First-principles data

| crystal | space group | case | method | calculated E_gap [eV] |
|---|---|---|---|---|
| hexagonal SrHOBr | P63mc | on the lattice of SrHOCl | ωB97X | 10.66 |